DFT results

* body-centered cubic Ag: DFT-HSE06 cell volume (2 atoms) 35.92 Å³, volume per atom 17.96 Å³
* C1 Ge5 Si5 Sn1 (Cm): PET-OMAD-S (machine-learned potential) cell volume V 481.8 Å³, number of atoms in the cell 24, volume per atom 20.08 Å³